Computed values

Formula, Space group, System, Theory, Vacuum work function [eV]
(100) D8m W5Si3 surface, -, W termination above Si, DFT (r2SCAN), 4.3
(110) orthorhombic Rb2Ni3S4 surface, "Fmmm, no. 69", 10.0 Å thick film, WC, 3.6